Compound  Symmetry  Theory  Result
TaSi2CGe2  P3m1, #156  GGA-PBEsol  unit cell volume 92.68 Å³; number of atoms in the cell 6
ZnSiSb2  P3m1, #156  DFT-LDA  unit cell volume (Z = 1) 108.7 Å³; volume per atom 27.17 Å³
K7Fe4Te8  Cc  r²SCAN+rVV10  unit cell volume 2547 Å³; number of formula units Z 4; volume per atom 33.51 Å³
Na3LiF4  Pm-3m, #221  r²SCAN  unit cell volume (8 atoms) 90.48 Å³